First-principles data

We ran DFT-r2SCAN on CaSO4 (I41/a) and found that its calculated Eg is 6.84 eV. When N_S in monoclinic Dy2OS2 (No. 14) (4e site (0.42, 0.22, 0.47)) is calculated with r²SCAN with HSE06 band edges, the no-phonon line energy for electron trapping by the defect in charge state 0 is 2.48 eV, the reorganization energy for electron capture by the q = 0 defect is 1.11 eV, the mean phonon energy ħω for electron capture at q = 0 is 26 meV, the lower bound on the HR factor for electron capture at charge 0 is 43.1 and the peak emission energy Eem for electron capture at charge 0 (if radiative) is 1.37 eV. We ran DFT-r2SCAN on orthorhombic Zr3Cu4Si4 (No. 71) and found that its colour parameter L* is 77, its a* coordinate in CIELAB color space is -1, its CIELAB b* is -2 and its C* is 2. When hexagonal Zr2Ir4P3 (No. 189) is calculated with DFT-r2SCAN, the Fermi-level density of states is 0.18 per eV per atom. When tetragonal TaAu6Sb (No. 123) is calculated with DFT-HSE06, the V/N is 18.6 Å³/atom. When monoclinic BaSrGaGeN (No. 11) (evaluated at temperature T = 300 K) is calculated with r²SCAN+rVV10, the third-order anharmonic force in classically sampled thermal configurations as a percent of the harmonic force is 20, the percent 4-phonon contribution to τ⁻¹ of heat-carrying phonons is 6 and the percentage of lattice thermal conductivity from wave-like tunnelling is 4. We ran r²SCAN+rVV10 shifted to the HSE06 gap on CsRbPb2As2 (P3m1) and found that its refractive index n (λ → ∞) is 3.27, its ion-clamped dielectric constant is 10.7, its refractive index at a wavelength of 589 nm is 3.62, its long-wavelength refractive-index anisotropy is 0.442, its Δn(589 nm) is 1.057 and its direct absorption edge (α = 1 μm⁻¹) is 0.87 eV. When orthorhombic nickel carbonate (No. 62) is calculated with r²SCAN+U, the mean atoms-in-molecules (AIM) charge on Ni is 1.43 e, the mean atoms-in-molecules (AIM) charge on C is 2.39 e and the mean atoms-in-molecules (AIM) charge on O is -1.27 e. When the (100) surface of YNiSb (F-43m) (ending in half a plane of Ni over YSb) is calculated with DFT-r2SCAN, the surface formation energy is 1.29 J m-2. We ran DFT-r2SCAN on rhombohedral LuSc2N (No. 166) (remark: doubtful) and found that its intrinsic resistivity at 300 K is 196.9 uOhm cm. When Ni2RhSb6 (P-31m) is calculated with DFT-r2SCAN, the R(450 nm) is 66 %, the R(550 nm) is 67 %, the R(633 nm) is 64 % and the R(650 nm) is 63 %. When cubic Zr3Cu3C (No. 227) is calculated with DFT-r2SCAN, the absorptive part of the interband relative permittivity at 0.5 eV is 86, the absorptive part of the interband relative permittivity at 0.75 eV is 59, the absorptive part of the interband relative permittivity at 1 eV is 46, the absorptive part of the interband relative permittivity at 1.25 eV is 29, the absorptive part of the interband relative permittivity at 1.5 eV is 24 and the absorptive part of the interband relative permittivity at 2 eV is 19.